With DFT-PBEsol, we obtain for PtCu5 in Cmmm (at 5 GPa) an elastic Debye temperature θD of 355.6 K.